DFT results

r²SCAN run on ZnO [Pbca] finished: avg. Bader charge (Zn) = 1.29 e, avg. Bader charge (O) = -1.29 e
r²SCAN run on La8RhIr3Au4 [R-3m] finished: theoretical electronic band gap Eg with SOC included = 0.00 eV
r²SCAN run on EuOsRhSi2 [I-4m2] finished: R(450 nm) = 46 %, R(550 nm) = 45 %, R(633 nm) = 45 %, R(650 nm) = 44 %
HSE06 run on TlBiTe2 [R-3m], Bi_i defect (remark: further charges may be stable) finished: transition level ε(3+/2+) measured from the VBM = 0.33 eV, transition level ε(3+/2+) measured down from the CBM = 0.33 eV, transition level ε(2+/+) measured from the VBM = 0.38 eV, transition level ε(2+/+) measured down from the CBM = 0.29 eV, transition level ε(+/-) measured from the VBM = 0.54 eV, transition level ε(+/-) measured down from the CBM = 0.12 eV
r²SCAN+rVV10 run on PdTeI2 (2L) (remark: this method failed a lab check: normal stiffness) finished: normal traction–separation stiffness = 36.2 GPa/nm
HSE06+BSE run on tetragonal SrHfO3 [I4/mcm], -0.75% biaxial strain in the (110) plane finished: Eb (lowest direct exciton) = 0.556 eV, refractive index at λ = 589 nm from the Bethe–Salpeter equation = 2.132
PBEsol on HSE06 bands with spin–orbit coupling run on tetragonal BaO2 [I4/mmm], holes (remark: At their thermal speed the carriers would travel less than 0.5 nm between collisions, so transport in bands, which the calculation assumes, doesn't hold) finished: total density-of-states effective mass at 300 K = 4.4 m_e, effective DOS N_eff (T = 300 K) = 23 ×10¹⁹ per cm³, S (model, 1e18 cm⁻³, 300 K) = 660 uV/K, modelled peak thermoelectric power factor at 300 K = 2.7 μW/(cm K²), high-frequency relative permittivity = 3.20, low-frequency dielectric constant ε(0) = 18.6
r²SCAN run on LaHf2F11 [Ibam] finished: optical dielectric constant calculated with r2SCAN = 2.29